When FeMoPBi (space group P3m1, no. 156) (+1.12% shear, axes [0001] and [11̄00]) is calculated with SCAN, the DOS at the Fermi level is 0.671 states/eV per atom, the average Fermi velocity is 3.041 10⁵ m/s, the spin polarization around the Fermi energy is -53.59 % and the highest spin magnetic moment among all atomic sites is 1.877 μB. We ran DFT (LDA) on PbZrS (space group P4/nmm, no. 129) (at 0.5 gigapascals) (remark: doubtful) and found that its DOS at the Fermi level is 0.380 states/eV per atom.